First-principles data

| Formula | Space group | Theory | Remark | Result |
|---|---|---|---|---|
| MgZnAsI | P3m1 | SevenNet-0 (machine-learned potential) | - | volume of the conventional unit cell 125.5 Å³; number of atoms in the cell 4 |
| CaPbTi2O6 | Pmm2 | PBEsol | - | volume of the conventional unit cell (Z = 1) 125.5 Å³ |
| CoWN2 | P6_3mc | PET-OMat-S (machine-learned potential) | not the ground state | volume of the conventional unit cell (8 atoms) 83.45 Å³ |
| tetragonal lead titanate | P4mm | AM05 | doubtful: it relaxed to a cell whose proportions differ from the given one's by over 8% | volume of the conventional unit cell (5 atoms) 66.39 Å³ |
| Al35P36H3 | P3m1 | r2SCAN | - | volume of the conventional unit cell 1487 Å³; number of atoms in the cell 74; volume per atom 20.10 Å³ |
| yttrium niobate | P2/c | PBE | - | volume of the conventional unit cell (Z = 2) 149.6 Å³ |
| CoTa2S6 | Pm | r2SCAN+rVV10 | - | volume of the conventional unit cell 676.8 Å³; number of formula units Z 4; volume per atom 18.80 Å³ |
| ZnCdS2 | P-4m2 | LDA | - | volume of the conventional unit cell 85.55 Å³; number of formula units Z 1 |
| titanium tin carbide | R3m | HSE12s | - | volume of the conventional unit cell (hexagonal axes, Z = 3) 175.4 Å³; volume per atom 14.61 Å³ |
| Hf4PtSi5 | P2_1/m | r2SCAN | - | volume of the conventional unit cell 336.2 Å³; number of atoms in the cell 20; volume per atom 16.81 Å³ |
| HgPdV2S4 | C2/m | PBEsol | - | volume of the conventional unit cell (16 atoms) 264.6 Å³ |
| CdSnBr4 | C2/m | rev-vdW-DF2 | - | volume of the conventional unit cell (12 atoms) 378.3 Å³ |
| Pb2GeSi9C12 | P3m1 | PET-MAD-S 1.6 (machine-learned potential) | - | volume of the conventional unit cell (24 atoms) 279.6 Å³ |
| K2BaSnTe4 | I-42m | r2SCAN+rVV10 | - | volume of the conventional unit cell (Z = 2) 588.6 Å³; volume per atom 36.79 Å³ |
| CuGeSiP3 | Cm | PBEsol | - | volume of the conventional unit cell (Z = 4) 440.8 Å³ |
| RbBiSTe | R3m | WC | - | volume of the conventional unit cell (hexagonal axes) 391.4 Å³; number of formula units Z 3 |
| Li2LuCu2Te4 | C2/m | r2SCAN+D4 | - | volume of the conventional unit cell (Z = 2) 432.5 Å³ |
| W2MnCr3 | Amm2 | MS1 | - | volume of the conventional unit cell (12 atoms) 152.6 Å³ |
| K2SnBi2 | C2/m | r2SCAN+rVV10 | - | volume of the conventional unit cell (20 atoms) 734.6 Å³ |
| CuV2O4 | Fd-3m | PBEsol | not the ground state | volume of the conventional unit cell 561.2 Å³; number of atoms in the cell 56 |
| chalcopyrite CuInSe2 | I-42d | r2SCAN | - | volume of the conventional unit cell 393.1 Å³; number of formula units Z 4 |
| Y27SiB53 | P-6m2 | r2SCAN | - | volume of the conventional unit cell (81 atoms) 993.1 Å³ |
| CaNi3RhC | P6/mmm | r2SCAN+rVV10 | - | volume of the conventional unit cell (12 atoms) 149.5 Å³ |
| KScO2 | R-3m | RPBE | - | volume of the conventional unit cell (hexagonal axes) 174.5 Å³; number of atoms in the cell 12 |